Calculated properties

According to r2SCAN shifted to the HSE06 gap with spin–orbit coupling, PaPb2AgS5 in Cmc21, orthorhombic has a calculated blueshift of the absorption onset from the bandgap of 0.39 eV, an optical absorption edge at 10 μm⁻¹ (direct transitions only) of 2.70 eV, a 589 nm absorption coefficient due to k-conserving transitions of 0.57 per μm and an ideal PCE at 0.5 μm absorber thickness (direct transitions only) of 15.2 %.
According to r2SCAN with HSE06 band edges, Ga-site Si in ordered GaSb0.5P0.5 in I-42d, tetragonal (remark: further charges may be stable) has a trap level Et − Ev (+/-) of 1.51 eV and a trap depth Ec − Et (+/-) of 0.09 eV.
According to DFT-r2SCAN, Sn8Ni7 in P2/m, monoclinic has a modulus of elasticity in shear of 60 GPa and a Young's modulus E of 154 GPa.
At the DFT-HSE06 level, Sr3Ga3NbSi2O14 in P321 shows a calculated minimum direct band gap of 5.50 eV, a calculated Eg^SOC of 5.40 eV, a theoretical density of 4.61 g/cc and an E_hull (compound itself excluded from the hull) of -10 meV per atom. In experiments on it, the density is 4.65 g/cm³ (langasite type, single crystal, 298 K).
According to r2SCAN+D3(BJ), Ga2In2SSe3 in Pm, monoclinic (under biaxial strain of -2.4% in the (001) plane) has an orientationally averaged effective hole mass (harmonic average) of 0.360 mₑ, an energy relative to the unstrained structure of 10.41 meV per atom and a mean biaxial stress (tension positive) of -2.703 GPa.
According to PET-OMAD-S (machine-learned potential), Mn in R-3m (+1% biaxial strain in the (0001) plane) has a lowest optical phonon frequency at Γ (imaginary shown as negative) of 112.2 cm⁻¹.
At the DFT-r2SCAN level, Ni9CoFe2 in P4/mmm, tetragonal shows a magnetic polarization J of 1.33 T and an electron spin polarisation at εF of -62 %.
According to DFT-r2SCAN, Sc2RhAl in P4/mmm has a calculated band gap of 0.00 eV.
According to DFT-r2SCAN, AgPd2IrSc4 in R-3m, rhombohedral has an elastic modulus c11 of 184 GPa, an elastic modulus c12 of 94.3 GPa, an elastic modulus c13 of 87.4 GPa, an elastic modulus c33 of 181 GPa, an elastic modulus c44 of 44.7 GPa and an elastic modulus c14 of -4.5 GPa.
At the DFT-r2SCAN level, BaLa2MnS5 in I4/mcm shows a vibrational contribution to the free energy at 50 K of 30 meV per atom, a vibrational contribution to the free energy at 100 K of 25 meV per atom, a vibrational contribution to the free energy at 200 K of 4 meV per atom, a vibrational contribution to the free energy at 298 K of -27 meV per atom, a vibrational contribution to the free energy at 600 K of -167 meV per atom and a vibrational contribution to the free energy at 1000 K of -413 meV per atom.
According to r2SCAN shifted to the HSE06 gap, ordered MgSe0.8S0.2 in Immm, orthorhombic has a zero-frequency electronic refractive index of 2.38, an optical dielectric constant of 5.68, a refractive index n (λ = 589 nm) of 2.49, an optical anisotropy Δn in the long-wavelength limit of 0.001, a birefringence (λ = 589 nm) of 0.001 and an optical absorption edge at 1 μm⁻¹ (direct transitions only) of 3.82 eV.
At the DFT-r2SCAN level, PdY3Si3 in Imm2, orthorhombic shows a bare plasma frequency ωpl of 2.76 eV, a Fermi velocity vF (rms) of 3.20 ×10⁵ m/s, a ρλ of 22.1 ×10⁻¹⁶ Ω m², a plasma frequency along the direction where it is lowest of 1.84 eV, a ħω_p (max) of 3.43 eV and a resistivity–mean free path product along the best axis of 15.8 ×10⁻¹⁶ Ω m².